Computed values

| Crystal | Symmetry | System | Functional | Remark | Result |
|---|---|---|---|---|---|
| Ru1 Si2 Ti1 | Pmn2_1, #31 | - | LDA | doubtful: it includes the strain energy of another functional's geometry | formation enthalpy -0.65 eV atom⁻¹ |
| Ag3 Ca2 La1 | P4/mmm, #123 | - | LDA | - | formation enthalpy -0.31 eV atom⁻¹ |
| Ca2Mg7 | R-3m | - | r2SCAN | - | volume 27.1 Å³ per atom |
| As1 Cd2 P3 Si2 | C2, #5 | Nb substitutional on Si, at the allowed chemical potentials that minimize its formation energy | r2SCAN with HSE06 band edges | - | E_form at the VBM (q = +1) 1.46 eV; E_form at the VBM (q = 0) 2.22 eV; E_form at the VBM (q = -1) 3.78 eV; E_form at the VBM (q = -2) 6.30 eV |
| Al1 Ga1 Te2 | R3m, #160 | - | HSE06 | - | theoretical band-gap energy 1.37 eV |
| L12 CrPt3 | Pm-3m | +1.5% biaxial strain in the (110) plane | PBEsol | - | lowest ω_opt(Γ) (< 0 if imaginary) 115.6 cm-1 |
| Ga2Al4AsSb5 | P3m1 | - | BLYP | - | theoretical band-gap energy 0.00 eV |
| Bi1 Li1 S4 U1 | Imma, #74 | - | r2SCAN+rVV10 | - | largest sphere-integrated spin magnetic moment 1.91 μ_B |
| Mn5 Ni1 S8 | I-4m2, #119 | Zn substitutional on Mn (4-fold site), 1/10 substitution | optPBE-vdW | doubtful: it includes the strain energy of another functional's geometry | energy of substitution -0.22 eV |
| Ga3 Pd1 Sr3 | P-1, #2 | neutral vacant Pd site, 28-atom cell, μi = μi(pure element) | PBEsol | - | defect formation enthalpy ΔHf 1.98 eV |
| hexagonal CdS(11-20) deposited on K3As(0001) | - | - | r2SCAN+rVV10 | - | separation work 1.03 J/m^2; minimum distance across the interface d_min 2.50 Å; interface dipole barrier 2.42 eV |
| As1 B3 N2 | I-4m2, #119 | uniaxial [110] strain of +1.5% | r2SCAN | - | theoretical band-gap energy 1.23 eV |